Simulation summary

* NaScTi₂O₆ (space group Pmc2₁, #26): PBE0 conventional cell volume 207.2 Å³, number of atoms in the cell 20, volume per atom 10.36 Å³